Simulation summary

* monoclinic Ba6O5F [C2/m]: HISS density of states within about 0.4 eV of the Fermi level 0.171 states/eV per atom
* trigonal TaSn3Se8 [P-3m1]: r2SCAN+D3(BJ) density of states within about 0.4 eV of the Fermi level 0.207 states/eV per atom
* orthorhombic Cu4GaGe [Imma], platinum-for-copper substitution (Pt_Cu) (next to 7 Cu, 4 Ga and 1 Ge), 6.25% Pt doping: PBEsol density of states within about 0.4 eV of the Fermi level 0.248 states/eV per atom
* L12 TaRh3, lead-for-rhodium substitution (Pb_Rh), 1-in-24 replacement: HSE06 density of states within about 0.4 eV of the Fermi level 0.371 states/eV per atom
* rhombohedral TiNb2Ru4Al [R-3m], mercury-for-aluminum substitution (Hg_Al), 1-in-4 replacement: r2SCAN density of states within about 0.4 eV of the Fermi level 0.564 states/eV per atom
* cubic HfMoFe4 [F-43m]: LDA density of states within about 0.4 eV of the Fermi level 1.545 states/eV per atom, spin polarisation near the Fermi level -0.69 %, largest spin moment on one atom 0.654 μB
* Co5Pt6 [Immm]: r2SCAN+rVV10 density of states within about 0.4 eV of the Fermi level 0.839 states/eV per atom, spin polarisation near the Fermi level -58.44 %, largest spin moment on one atom 2.205 μB
* trigonal La3RhAg2In3 [P31m], zinc-for-indium substitution (Zn_In), 1-in-9 replacement: HSE06 density of states within about 0.4 eV of the Fermi level 0.733 states/eV per atom
* tetragonal Ba2Mg3AlGe4 [P-4m2], arsenic-for-germanium substitution (As_Ge) (site 1 of 3), 12.5% As doping: r2SCAN+D3(BJ)-ATM+SOC density of states within about 0.4 eV of the Fermi level 0.188 states/eV per atom
* CaSn2Bi2 [Cmcm]: r2SCAN density of states within about 0.4 eV of the Fermi level 0.375 states/eV per atom
* NbMoSe4 [R3m]: GFN1-xTB (tight binding) density of states within about 0.4 eV of the Fermi level 0.513 states/eV per atom
* orthorhombic Ti3VO8 [Immm], -1.5% (100) biaxial strain: PBEsol density of states within about 0.4 eV of the Fermi level 0.299 states/eV per atom, spin polarisation near the Fermi level 81.40 %, largest spin moment on one atom 0.844 μB, energy relative to the unstrained cell 5.874 meV/atom, mean in-plane stress, positive in tension -5.871 GPa
* monoclinic Y2GaSi2 [C2/m]: AM05 density of states within about 0.4 eV of the Fermi level 0.478 states/eV per atom
* hexagonal HfZr6In [P-6m2], tantalum-for-zirconium substitution (Ta_Zr) (site 1 of 2), 16.7% Ta doping: r2SCAN-L density of states within about 0.4 eV of the Fermi level 1.021 states/eV per atom
* orthorhombic Sc4As3Se [Cmmm], neutral arsenic vacancy (V_As) (site 2 of 2), 32-atom supercell: r2SCAN+D3(BJ)-ATM density of states within about 0.4 eV of the Fermi level 0.324 states/eV per atom
* TaVCrC2 [R3m]: HSE06 density of states within about 0.4 eV of the Fermi level 0.508 states/eV per atom
* Cu3BiSe4 [I-42m], W substituting for Bi, 1 in 4: vdW-DF-C09 density of states within about 0.4 eV of the Fermi level 0.507 states/eV per atom
* monoclinic WHfTeS3 [Cm]: rVV10 density of states within about 0.4 eV of the Fermi level 0.528 states/eV per atom, shear modulus (Hill average) 22.77 GPa, Young's modulus (Hill average) 56.82 GPa, highest zone-centre vibration of the computed cell 331.7 cm⁻¹, Poisson's ratio (Hill average) 0.248
* CaNi2Zn3 [P6/mmm], Cu substituting for Ni, 1 in 12: LDA density of states within about 0.4 eV of the Fermi level 0.472 states/eV per atom
* tetragonal BaSrCa2Ni4Si4 [I4mm]: BLYP density of states within about 0.4 eV of the Fermi level 0.689 states/eV per atom
* triclinic Pd2CoNiSb8 [P-1], biaxially strained by +1.5% in the (001) plane, cell otherwise fixed: HSE06 density of states within about 0.4 eV of the Fermi level 0.346 states/eV per atom, energy relative to the unstrained cell 7.117 meV/atom, mean in-plane stress, positive in tension 3.344 GPa
* tetragonal ZrNbPd12Sb2 [I4/mmm], +1.6% strain along [100], no Poisson relaxation: r2SCAN density of states within about 0.4 eV of the Fermi level 0.466 states/eV per atom, energy relative to the unstrained cell 2.777 meV/atom, uniaxial stress, positive in tension 3.433 GPa
* hexagonal Ca3Sn [P63/m]: HSE06 density of states within about 0.4 eV of the Fermi level 0.309 states/eV per atom
* orthorhombic Pd4Pt [Fmmm]: r2SCAN density of states within about 0.4 eV of the Fermi level 1.655 states/eV per atom, highest zone-centre vibration of the computed cell 214.9 cm⁻¹